Calculations on MnTiO<sub>3</sub>-II with MACE-MPA-0 (machine-learned potential) yield a volume of the unit cell (hexagonal axes) of 343.6 Å³ and a number of atoms in the cell of 30.

Calculations on hexagonal TaB<sub>2</sub> with r2SCAN meta-GGA yield a cell volume of 27.42 Å³, a number of atoms in the cell of 3 and a volume per atom of 9.141 Å³.